Computed values

Within SevenNet-0 (machine-learned potential), Ba2LaSbO6 (space group C2/m) is found to have a volume of the conventional unit cell (20 atoms) of 332.1 Å³.
Ga3Al2As3PSb (space group C2) was studied in MACE-MPA-0+D3(BJ) (machine-learned potential), where its cell volume equals 932.5 Å³ and its number of formula units Z equals 4.
BaAsTe2F (space group C2/m) was studied in r²SCAN+D3(BJ), where its unit cell volume equals 583.8 Å³ and its number of atoms in the cell equals 20.
Zn₅TeSe₄ (space group P3m1) was studied in r²SCAN+rVV10, where its volume of the conventional unit cell equals 471.2 Å³ and its number of formula units Z equals 2.